In₄S₃ (space group No. 58), temperature: 300 | PBEsol | c-axis lattice thermal conductivity at 300 K (BTE, PBEsol): 1.12 W/m·K